First-principles data

stannite Cu2HgGeS4, +1% isotropic strain within the (110) plane by PET-OMAD-S (machine-learned potential) => strain energy 1.514 meV atom⁻¹, average in-plane stress (tensile positive) 1.247 GPa
Co2Ni3Pd3 (space group P2/m), +2% uniaxial strain along [010] by EAM (force field) => strain energy 1.938 meV atom⁻¹, stress along the uniaxial loading direction (positive for tension) 2.334 GPa
CuAuInAlTe4 (space group I-4, No. 82), ε_biax = +1.6% in the (110) plane, all other strains zero by PET-OMAD-S (machine-learned potential) => strain energy 5.435 meV atom⁻¹, average in-plane stress (tensile positive) 1.771 GPa
Ti2ZrVGe2 (titanium zirconium vanadium germanide) (space group P-4m2, No. 115), -1.5% isotropic strain within the (001) plane by PET-OMat-S (machine-learned potential) => strain energy 5.660 meV atom⁻¹, average in-plane stress (tensile positive) -3.652 GPa